First-principles data

Q: What does PET-MAD, by classical dynamics give for AcVO₄ (I4₁/amd) (temperature: 1200)?
A: The mean CLTE, 300 K to 1200 K (MD, universal potential) is 0.8 ×10⁻⁶ K⁻¹.

Q: What does PET-MAD give for Hf₂Ni (I4/mcm) (temperature: 1200)?
A: The mean CLTE, 300 K to 1200 K (MD, universal potential) is 10.2 ×10⁻⁶ K⁻¹ and the thermal expansion anisotropy (max − min over the cell axes) from 300 K to 1200 K in MD with a universal interatomic potential is 4.5 ×10⁻⁶ K⁻¹.